Calculated properties

Q: What does r²SCAN shifted to the HSE06 gap give for BaCe(PO$_4$)$_2$ (C2/c)?
A: The long-wavelength refractive index is 1.91, the electronic contribution to the dielectric constant is 3.64, the index of refraction at 589 nm is 2.00, the Δn(λ → ∞) is 0.105, the birefringence at 589 nm is 0.148 and the ν$_d$ is 11.